DFT results

With r2SCAN+rVV10, we obtain for RuPSe (P21/c) a net magnetic moment of 0.00 μB/atom.
Calculations on AgF6U (P4_2/m) with r2SCAN+U yield a density of 6.55 g/cm³ and an energy above competing phases of -56 meV/atom.